Computed values

Formula  Symmetry  Method  V$_{zz}$ at the Ga nucleus [×10²¹ V/m²]  Electric field gradient asymmetry η at the gallium nucleus  Magnitude of the Ga quadrupole coupling constant [MHz]  Position of the highest-frequency peak in the gallium NQR spectrum [MHz]  V$_{zz}$ at the As nucleus [×10²¹ V/m²]  Electric field gradient asymmetry η at the arsenic nucleus
Sc$_{4}$GaAsTe$_{2}$  P2/m, #10  DFT (r2SCAN)  3.95  0.36  16.3  8.34  -0.55  0.08